| Formula | Functional | Unit cell volume [Å³] | Number of formula units Z |
|---|---|---|---|
| cubic perovskite PbCsI<sub>3</sub> | PET-MAD-S 1.6 (machine-learned potential) | 255.7 | 1 |